Simulation summary

Q: What does r2SCAN give for orthorhombic Ca₂Ir₃Ge₅ (Ibam)?
A: The spectral reflectance R(λ) at 450 nm is 41 %, the spectral reflectance R(λ) at 550 nm is 43 %, the spectral reflectance R(λ) at 633 nm is 46 % and the spectral reflectance R(λ) at 650 nm is 48 %.

Task: estimate the r2SCAN shifted to the HSE06 gap result for K2Pb2Ge2O7 (P-3).
Answer: refractive index at 589 nm (E ⊥ c) 1.95 and refractive index n_c at 589 nm 1.90